First-principles data

formula & symmetry & functional & remark & result \\
\hline
HfZrSiGeO8 & Pm & r²SCAN+D3(BJ) & - & cell volume V 131.7 Å³; number of atoms in the cell 12; volume per atom 10.97 Å³ \\
Ti2WSi2 & P4/mbm & HSE & - & cell volume V (10 atoms) 145.3 Å³ \\
In2TeS4 & C2/m & rev-vdW-DF2 & - & cell volume V 365.3 Å³; number of formula units Z 2 \\
NaMgAs & F-43m & r²SCAN & - & cell volume V (Z = 4) 272.8 Å³ \\
TlCaI3 & R3c & GGA-PBE & - & cell volume V (hexagonal axes, 30 atoms) 1348 Å³ \\
MnP-type PdSn & - & rev-vdW-DF2 & - & cell volume V (Z = 4) 163.1 Å³; volume per atom 20.39 Å³ \\
TiTaSe & P4/nmm & vdW-DF-cx & - & cell volume V (6 atoms) 109.1 Å³ \\
LaCuOTe & P4/nmm & HISS & - & cell volume V 164.6 Å³; number of formula units Z 2; volume per atom 20.58 Å³ \\
Co3Al & Fm-3m & PET-OMat-S (machine-learned potential) & - & cell volume V 182.2 Å³; number of formula units Z 4 \\
Cs2PdTe2 & Immm & MACE-MPA-0 (machine-learned potential) & - & cell volume V 394.3 Å³; number of formula units Z 2 \\
Ga3AlAs3Sb & Pmm2 & LDA & - & cell volume V 187.8 Å³; number of formula units Z 1 \\
ZrSn3S8 & R-3m & GGA-PBEsol & - & cell volume V (hexagonal axes, 36 atoms) 832.3 Å³; volume per atom 23.12 Å³ \\
D03 Fe3Ge & - & GGA-PBEsol & - & cell volume V 178.6 Å³; number of formula units Z 4 \\
cobaltite (CoAsS) & - & HSE & - & cell volume V 170.5 Å³; number of atoms in the cell 12 \\
Ni3InAl2 & P4/mmm & r²SCAN & - & cell volume V 77.17 Å³; number of formula units Z 1; volume per atom 12.86 Å³ \\
AgBiO2 & R-3m & GGA-PBE & - & cell volume V (hexagonal axes) 227.4 Å³; number of atoms in the cell 12 \\
Na2ScSbSe4 & P2/m & GGA-PBEsol & - & cell volume V 191.6 Å³; number of atoms in the cell 8 \\
KPb2Cl5 & P21/c & HSEsol & it relaxed far from the starting structure & cell volume V (Z = 4) 859.8 Å³ \\
In2Al2NSb3 & Pmm2 & GGA-PBEsol & - & cell volume V (8 atoms) 202.5 Å³ \\
Cr3CoAs4 & P2/m & PET-OMat-S (machine-learned potential) & - & cell volume V 125.3 Å³; number of atoms in the cell 8 \\
LiMgGaAlPbBi & P3m1 & r²SCAN & - & cell volume V 164.5 Å³; number of atoms in the cell 6 \\
V3N & P6322 & HSE & - & cell volume V (Z = 2) 89.24 Å³; volume per atom 11.16 Å³ \\
Mn2Pd3Pt & Cmmm & r²SCAN & - & cell volume V (Z = 2) 178.6 Å³; volume per atom 14.88 Å³ \\
SnGe3O8 & C222 & revPBE+D3(BJ) & - & cell volume V 278.1 Å³; number of formula units Z 2; volume per atom 11.59 Å³ \\